{"formula": "HfSrP2O8", "sg": "P-3m1", "xc": "MACE-MPA-0+D3(BJ) (machine-learned potential)", "cell volume V [Å³]": 169.8, "number of formula units Z": 1}
{"formula": "HgPb2O2Cl2", "sg": "C2/m", "xc": "rev-vdW-DF2", "cell volume V (14 atoms) [Å³]": 307.3}
{"formula": "Al5In2P7", "sg": "R3m", "xc": "PBE", "cell volume V (hexagonal axes, Z = 3) [Å³]": 951.9}
{"formula": "ordered InTe0.25Se0.25S0.5", "sg": "Cm", "xc": "PET-OMAD-S+D3(BJ) (machine-learned potential)", "cell volume V (16 atoms) [Å³]": 440.9}